Calculated properties

CmSF [P4/nmm]
functional: DFT (r2SCAN)
Vzz(S): -2.55 ×10²¹ V/m²
EFG asymmetry parameter η at the S site: 0.00
abs(CQ) for S: 4.28 MHz
frequency of the uppermost S NQR line: 2.14 MHz
Vzz(F): 1.54 ×10²¹ V/m²
EFG asymmetry parameter η at the F site: 0.00

Sr2InNbO6 [P21/c]
functional: DFT (r2SCAN)
Vzz(Sr): -4.28 ×10²¹ V/m²
EFG asymmetry parameter η at the Sr site: 0.57
abs(CQ) for Sr: 31.6 MHz
frequency of the uppermost Sr NQR line: 5.13 MHz
Vzz(In): 0.90 ×10²¹ V/m²
EFG asymmetry parameter η at the In site: 0.40

LaPd6Sn [P4/mmm]
functional: DFT (r2SCAN)
Vzz(La): -0.74 ×10²¹ V/m²
EFG asymmetry parameter η at the La site: 0.00
abs(CQ) for La: 3.68 MHz
frequency of the uppermost La NQR line: 0.789 MHz
Vzz(Sn): -4.73 ×10²¹ V/m²
EFG asymmetry parameter η at the Sn site: 0.00

InVCo2 [P4/mmm]
functional: DFT (r2SCAN)
Vzz(Co): -3.44 ×10²¹ V/m²
EFG asymmetry parameter η at the Co site: 0.00
abs(CQ) for Co: 35.0 MHz
frequency of the uppermost Co NQR line: 7.49 MHz
Vzz(V): 2.80 ×10²¹ V/m²
EFG asymmetry parameter η at the V site: 0.00

C18H15BrO3 [P21]
functional: r2SCAN+rVV10
Vzz(Br): 75.7 ×10²¹ V/m²
EFG asymmetry parameter η at the Br site: 0.12
abs(CQ) for Br: 565 MHz
frequency of the uppermost Br NQR line: 283 MHz

Zr4AgIn3 [I4/mmm]
functional: DFT (r2SCAN)
Vzz(Zr): 4.45 ×10²¹ V/m²
EFG asymmetry parameter η at the Zr site: 0.26
abs(CQ) for Zr: 18.9 MHz
frequency of the uppermost Zr NQR line: 5.61 MHz
Vzz(Ag): -6.25 ×10²¹ V/m²
EFG asymmetry parameter η at the Ag site: 0.00

La4CBiTe [Cmcm]
functional: r2SCAN+rVV10
Vzz(C): 1.33 ×10²¹ V/m²
EFG asymmetry parameter η at the C site: 0.28
Vzz(Bi): -8.89 ×10²¹ V/m²
EFG asymmetry parameter η at the Bi site: 0.29
abs(CQ) for Bi: 90.7 MHz
frequency of the uppermost Bi NQR line: 15.0 MHz

Li8PbO6 [R-3]
functional: DFT (r2SCAN)
Vzz(Pb): -4.49 ×10²¹ V/m²
EFG asymmetry parameter η at the Pb site: 0.00
Vzz(O): 6.51 ×10²¹ V/m²
EFG asymmetry parameter η at the O site: 0.12
abs(CQ) for O: 4.03 MHz
frequency of the uppermost O NQR line: 1.21 MHz

YPbNaO3 [P2_1/m]
functional: r2SCAN+rVV10
Vzz(Y): 7.93 ×10²¹ V/m²
EFG asymmetry parameter η at the Y site: 0.39

BaPtGa3 [I4mm]
functional: DFT (r2SCAN)
Vzz(Ba): 6.62 ×10²¹ V/m²
EFG asymmetry parameter η at the Ba site: 0.00
abs(CQ) for Ba: 37.8 MHz
frequency of the uppermost Ba NQR line: 18.9 MHz

C18H16S2 [P-1]
functional: r2SCAN+rVV10
Vzz(S): 18.0 ×10²¹ V/m²
EFG asymmetry parameter η at the S site: 0.98
abs(CQ) for S: 30.2 MHz
frequency of the uppermost S NQR line: 17.4 MHz

Ti2LiNa3O6 [C2/m]
functional: DFT (r2SCAN)
Vzz(Li): 0.038 ×10²¹ V/m²
EFG asymmetry parameter η at the Li site: 0.24
abs(CQ) for Li: 0.036 MHz
frequency of the uppermost Li NQR line: 0.018 MHz
Vzz(Ti): 1.24 ×10²¹ V/m²
EFG asymmetry parameter η at the Ti site: 0.04

Li2VTeO6 [Pnn2]
functional: DFT (r2SCAN)
Vzz(V): 10.2 ×10²¹ V/m²
EFG asymmetry parameter η at the V site: 0.12
abs(CQ) for V: 12.8 MHz
frequency of the uppermost V NQR line: 2.75 MHz
Vzz(Te): -4.18 ×10²¹ V/m²
EFG asymmetry parameter η at the Te site: 0.23

Cs3ICl6 [Pbam]
functional: r2SCAN+rVV10
Vzz(I): -167 ×10²¹ V/m²
EFG asymmetry parameter η at the I site: 0.05
abs(CQ) for I: 2786 MHz
frequency of the uppermost I NQR line: 835 MHz

Mg2OSe [Pmmn]
functional: DFT (r2SCAN)
Vzz(O): -0.61 ×10²¹ V/m²
EFG asymmetry parameter η at the O site: 0.34
abs(CQ) for O: 0.379 MHz
frequency of the uppermost O NQR line: 0.111 MHz
Vzz(Se): 3.44 ×10²¹ V/m²
EFG asymmetry parameter η at the Se site: 0.29

CoLa4Ge2 [P2_1/m]
functional: DFT (r2SCAN)
Vzz(Co): -9.44 ×10²¹ V/m²
EFG asymmetry parameter η at the Co site: 0.24
abs(CQ) for Co: 95.9 MHz
frequency of the uppermost Co NQR line: 20.4 MHz